First-principles data

compound  space group  system  functional  remark  result
ThZn3Ga  I4mm  -  r²SCAN  -  width of the photon-energy range with hyperbolic dispersion 0.00 eV; absorptive part ε2 of the interband dielectric function averaged from 800 to 2500 nm 29
F12Hg4Rb3  Im-3  -  r²SCAN  -  average Bader charge of Rb 0.92 e; average Bader charge of Hg 1.41 e; average Bader charge of F -0.70 e
Bi4CsSeTi3  P6/mmm  -  r²SCAN+rVV10  -  crystallographic density Dx 7.47 g/cc; E_compound − E_competing phases 88 meV per atom; cohesive energy (E_coh) 3.68 eV per atom; DOS at EF 0.50 per eV per atom
chalcopyrite Sb2SnZn  -  conduction electrons  r²SCAN + SOC  The undoped crystal's own electrons and holes change the coefficient by 10 μV/K or more up to 10¹⁹ per cm³ at 600 K and up to 10¹⁹ at 900 K, and the second set's often at heavier doping and lower temperature too. Those values hang on the gap, and on giving electrons and holes the same relaxation time. r2SCAN usually makes a gap too narrow  Seebeck coefficient at 900 K and a carrier concentration of 1e+18 cm⁻³ -117 μV K⁻¹; Seebeck coefficient at 900 K and a carrier concentration of 1e+19 cm⁻³ -183 μV K⁻¹; Seebeck coefficient at 900 K and a carrier concentration of 1e+20 cm⁻³ -201 μV K⁻¹
Ca3(BH4)3(BO3)  Cmc21  -  r²SCAN  -  square root of the per-axis mean-square displacement (MSD) of Ca at 298 K 0.111 Å; square root of the per-axis mean-square displacement (MSD) of H at 298 K 0.198 Å; square root of the per-axis mean-square displacement (MSD) of B at 298 K 0.115 Å; square root of the per-axis mean-square displacement (MSD) of O at 298 K 0.101 Å
NaSSeTa  P6_3mc  -  r²SCAN  -  average volume per atom 19 Å³ per atom
BeHg4S4Te  R3m  -  r²SCAN  -  average volume per atom 25 Å³ per atom
GeNaSi5  Cmc2_1  -  GGA-PBEsol  -  ΔHf 0.0 eV per atom